formula & symmetry & theory & net magnetization [μ_B/atom] \\
\hline
hexagonal Tl$_3$BO$_3$ & P6$_3$/m & hybrid DFT (HSE06) & 0.00 \\